First-principles data

Task: estimate the r²SCAN with HSE06 band edges result for antisite aluminum on the indium sublattice (Al_In) in Cu2InAlSe4 (No. 121) (defect formation energy minimized over growth conditions).
Answer: formation energy with Fermi level at valence band top (charge 0) 0.12 eV